Calculated properties

formula & symmetry & method & E_above_hull [meV per atom] & cohesive energy per atom [eV atom⁻¹] & DOS at the Fermi level [per eV per atom] & band-structure Sommerfeld coefficient γ$_{band}$ [mJ/(mol K²)] & D$_{calc}$ [g/cc] & formation energy E$_{f}$ calculated with spin–orbit coupling (SOC) [eV atom⁻¹] \\
\hline
V3Co3Pt2 & Pmmm & r2SCAN meta-GGA & 88 & 5.23 & 0.76 & 14.40 & 11.66 & -0.292 \\